DFT results

r²SCAN gives rhombohedral GaSi2Ge [R3m] a unit cell volume (hexagonal axes, 12 atoms) of 217.1 Å³.

PET-MAD-S 1.6 (machine-learned potential) gives Pd5Sn [C2/m] a unit cell volume (Z = 2) of 188.4 Å³.

r2SCAN+rVV10 gives Ba10Bi4O3 [I4/mmm] a unit cell volume of 1150 Å³, a number of atoms in the cell of 34 and a volume per atom of 33.83 Å³.

r²SCAN predicts that CaLaPd2As2 [C2/m] has a unit cell volume of 262.4 Å³ and a number of atoms in the cell of 12.

PET-OMAD-S (machine-learned potential) gives cubic Hf2RuPd [Fm-3m] a unit cell volume (Z = 4) of 274.4 Å³.

DFT-LDA gives CrRh2Sn [I4/mmm] a unit cell volume of 114.8 Å³, a number of atoms in the cell of 8 and a volume per atom of 14.35 Å³.

r²SCAN predicts that monoclinic MnGaPo2 [P21/m] has a unit cell volume of 544.2 Å³ and a number of atoms in the cell of 16.

r²SCAN predicts that trigonal KTlZnF6 [P-31c] has a unit cell volume (Z = 2) of 305.3 Å³.